Simulation summary

According to HSEsol, CdNa2SiSeS3 [Cm] has a volume of the conventional unit cell of 336.5 Å³ and a number of atoms in the cell of 16.
At the r2SCAN+rVV10 level, GdLiCs2I6 [Fm-3m] shows a volume of the conventional unit cell (Z = 4) of 1686 Å³.
According to PBE, AlGa2InO6 [R3] has a volume of the conventional unit cell (hexagonal axes) of 312.8 Å³ and a number of formula units Z of 3.
According to r2SCAN+U, OsAlCoO6 [P-31c] has a volume of the conventional unit cell of 181.8 Å³ and a number of formula units Z of 2.
At the HSEsol level, RbCs3Br4 [Pm-3m] shows a volume of the conventional unit cell of 362.3 Å³, a number of formula units Z of 1 and a volume per atom of 45.29 Å³.
According to r2SCAN, Co5Mn2Sb [R-3m] has a volume of the conventional unit cell (hexagonal axes) of 300.7 Å³ and a number of formula units Z of 3.
According to HISS, Ag2MgSiSe4 [I-42m] has a volume of the conventional unit cell (Z = 2) of 402.1 Å³.
At the HSE12s level, Ti3ZrC2S2 [P3m1] shows a volume of the conventional unit cell of 103.2 Å³ and a number of atoms in the cell of 8.
At the r2SCAN level, Cu3GeSe4 [I-42m] shows a volume of the conventional unit cell of 337.1 Å³, a number of formula units Z of 2 and a volume per atom of 21.07 Å³.
According to PBEsol, Au2Ba4O [P21/m] has a volume of the conventional unit cell (14 atoms) of 491.7 Å³ and a volume per atom of 35.12 Å³.
At the r2SCAN+D4 level, (C2N2SCl2)2(Cl2) [P-1] shows a volume of the conventional unit cell of 329.4 Å³ and a number of formula units Z of 1.
At the r2SCAN level, Al8Pt2Rh5Ir [Fmmm] shows a volume of the conventional unit cell (64 atoms) of 867.4 Å³ and a volume per atom of 13.55 Å³.